{"formula": "spinel MgRh2O4", "case": "electrons in the conduction band", "xc": "r2SCAN with spin–orbit coupling", "600 K Seebeck coefficient when doped to 1e+18 carriers per cubic centimeter [uV/K]": -685, "600 K Seebeck coefficient when doped to 1e+19 carriers per cubic centimeter [uV/K]": -486, "600 K Seebeck coefficient when doped to 1e+20 carriers per cubic centimeter [uV/K]": -291, "600 K Seebeck coefficient when doped to 1e+21 carriers per cubic centimeter [uV/K]": -120}